Computed values

[r2SCAN] MgPd6Ag5 [Cmmm]: mean interband ε2 from 800 to 2500 nm = 13
[r2SCAN] Hf3Zr2Sn2 [C2/m]: mean interband ε2 from 800 to 2500 nm = 38
[r2SCAN] PdAgAu2 [P4/mmm]: mean interband ε2 from 800 to 2500 nm = 21